| crystal | space group | case | functional | remark | result | expt. |
|---|---|---|---|---|---|---|
| Ga0.933B0.067N | #186 | disordered solid solution | hybrid DFT (HSE06) | - | calculated band gap in the presence of spin-orbit coupling 3.39 eV; calculated bowing constant of the band gap 4.36 eV | - |
| HfS2 | #29 | - | DFT (r2SCAN) | - | electron effective mass m* 0.82 mₑ | - |
| Cd3BeS4 | #121 | sulfur-site vacancy (VS) | hybrid DFT (HSE06) | - | E(2+/0) - E_VBM 1.33 eV; E_CBM - E(2+/0) 1.38 eV | - |
| NbSeSCl2 | #2 | - | r2SCAN+rVV10 | - | mass density 3.96 g/cm3; E_hull (compound itself excluded from the hull) 1 meV per atom; E_coh 4.26 eV per atom | - |
| LaPtIn5 | #123 | - | DFT (r2SCAN) | - | ⟨V_Bader⟩(La) 22.9 Å3; ⟨V_Bader⟩(Pt) 25.6 Å3; ⟨V_Bader⟩(In) 24.8 Å3 | - |
| LiCa2Pt4Ge3 | #115 | - | DFT (r2SCAN) | - | spectral position of the reflectivity minimum 400 nm; reflectance at the local minimum of the reflection spectrum 36 % | - |
| monoclinic ZnWO4 | - | -1% [010] uniaxial strain | DD-RSH-CAM | - | calculated minimum direct band gap 5.782 eV | - |
| SrZn3Al2 | Cmcm | - | DFT (r2SCAN) | - | unscreened intraband plasma energy 4.08 eV; lowest bare plasma energy over all polarisations 2.65 eV; lowest plasmon energy ħω_pl 11.67 eV; Q_LSP (−ε′/ε″) at 633 nm 0.21; solar absorptance α_s (opaque) 33 %; T_vis of a 10 nm film 12 % | - |
| MnFe2Sn3 | #65 | - | DFT (r2SCAN) | without LO-TO splitting | top zone-centre optical mode 267 1/cm | - |
| K6AsBi | #187 | +0.5% (10-10) biaxial strain | SCAN+rVV10 | - | V/N 41 Å³ per atom | - |
| Bi2ZnCoO6 | R3 | - | r2SCAN+U | may be too low, without LO-TO splitting | highest phonon frequency ω_max 608 1/cm | - |
| TiN(111)//GaN(10-10) interface, Zn on Ga site | - | 3.03×10¹⁴/cm² | DFT (r2SCAN) | a lone dopant may differ; an idealized interface; this method failed its lab check on Si and Ge | dopant-induced shift of the electron Schottky barrier 0.65 eV | - |
| EuSnP | #129 | - | r2SCAN+rVV10 | - | calculated electronic band gap 0.0 eV | - |
| Zr4RhZn | #97 | - | DFT (r2SCAN) | - | absorptive part of the interband relative permittivity at 3 eV 15; absorptive part of the interband relative permittivity at 5 eV 8.6 | - |
| Zr2FePt3Si4 | #115 | - | DFT (r2SCAN) | - | number of electrons in occupied 3p states per Si atom 3.0; occupied Si 3p band centre relative to E_F -4.42 eV | - |
| cubic Mg3NF3 (100) on a cubic PbS (100) substrate | - | - | r2SCAN+rVV10 | - | work of interfacial separation 0.978 J m⁻²; shortest nearest-neighbour distance across the interface 2.57 Å; interface dipole barrier -0.115 eV | - |
| CrZn6 | Fm-3m | - | DFT (r2SCAN) | - | E_form 0.0 eV per atom | - |
| La3Y2Si2O12 | C2/m | - | DFT-PBEsol | - | K_0 157 GPa | - |
| Y3Ag2 | #139 | - | DFT (r2SCAN) | metallic, and in good metals electrons carry most of the heat | bulk-to-shear modulus ratio 1.92; longitudinal acoustic velocity 4.10 km/s; transverse sound velocity 2.27 km/s; average sound velocity 2.53 km/s; θ_D 255 K; κ_L,min 0.55 W/(m·K) | - |
| Sr2YNi2AlO7 | Ima2 | - | r2SCAN+U | - | Al–O nearest-neighbor distance 1.75 Å; Ni–O nearest-neighbor distance 1.99 Å; Y–O nearest-neighbor distance 2.31 Å; Sr–O nearest-neighbor distance 2.47 Å | - |
| NaLaTeS | #166 | - | r2SCAN+rVV10 | - | E_form -1.9 eV per atom | - |
| BaMnSiSe4 | P21/m | - | r2SCAN+rVV10 | - | modulus of rigidity 18.3 GPa; Young's modulus 46.9 GPa; ν 0.28; mass density 4.82 g/cm3; bulk modulus −V(∂P/∂V) 34.8 GPa; elastic anisotropy (universal index) 0.87 | - |
| AgZnInTe3 | Cm | (100) surface | DFT (r2SCAN) | may be polar | specific surface energy 0.4 J m⁻² | - |
| Mg3Au2Zn4 | #12 | - | DFT (r2SCAN) | - | calculated band gap in the presence of spin-orbit coupling 0.00 eV | - |
| SrHfF6 | R-3 | - | DFT-PBEsol | - | electron effective mass m* 0.65 mₑ | - |
| Cs3Eu(AsO4)2 | #11 | - | DFT (r2SCAN) | - | energy above hull (E_hull) 0.0 meV per atom; E_coh 4.41 eV per atom; mass density 5.05 g/cm3 | - |
| rock salt TiC | #225 | - | the RPA on formation and cohesion (on r2SCAN's orbitals) | from hcp Ti | formation energy in the random phase approximation -0.91 eV per atom | formation enthalpy = -185 kJ/mol (NaCl type, 298 K) |
| monoclinic ZrO2 | #14 | aluminum–silicon defect pair (AlZr–SiZr) | hybrid DFT (HSE06) | - | E(0/-) - E_VBM 1.04 eV; E_CBM - E(0/-) 4.17 eV | - |
| Y12Pd5In | Immm | (111) surface | DFT (r2SCAN) | - | specific surface energy 1.1 J m⁻² | - |
| Ni2CoS6 | P-3 | - | DFT (r2SCAN) | - | V/N 15 Å³ per atom | - |
| 1T-PtSe2 | P-3m1 | - | LDA (VWN) | - | density of states within about 0.4 eV of the Fermi energy 0.254 states/eV per atom | - |
| FeSc2Si2 | #71 | - | DFT-PBEsol | - | E_form -0.8 eV per atom | - |